crystal & symmetry & functional & remark & formation enthalpy [eV/atom] \\
\hline
TaSn$_4$S$_6$Se$_4$ & P3m1 & LDA & doubtful: it includes the strain energy of another functional's geometry & -0.52 \\
In$_2$AlPAs$_2$ & P3m1 & PET-MAD-S 1.6 (machine-learned potential) & - & -0.44 \\
actinium tin iodide (Ac$_2$SnI$_2$) & R$\bar{3}$m & r2SCAN+rVV10 & - & -1.41 \\
RbTlIn$_2$TeSe$_3$ & C2 & r2SCAN+rVV10 & - & -0.83 \\
Zr$_6$AuSn$_2$ intermetallic & P$\bar{6}$2m & r2SCAN & - & -0.51 \\
Ag$_2$Au intermetallic & C2/m & r2SCAN & - & -0.05 \\
Mg$_4$Al intermetallic & C2/m & r2SCAN+rVV10 & - & 0.03 \\
CaMgLa4Zn6 & I4/mmm & PBEsol & - & -0.23 \\